DFT results

NaCO2Cl (C2/m)
functional: DFT (r2SCAN)
unit cell volume: 184.1 Å³
number of atoms in the cell: 10

trigonal Zn2HgMgSe4 (P3m1, trigonal)
functional: BEEF-vdW
volume of the unit cell: 213.8 Å³
number of formula units Z: 1

ferroelectric lithium niobate (R3c, rhombohedral)
functional: vdW-DF2
conventional cell volume (hexagonal axes): 337.5 Å³
number of atoms in the cell: 30

monoclinic La6As2PSb3 (C2/m, monoclinic)
functional: hybrid DFT (HSE06)
volume of the conventional unit cell: 761.8 Å³
number of atoms in the cell: 24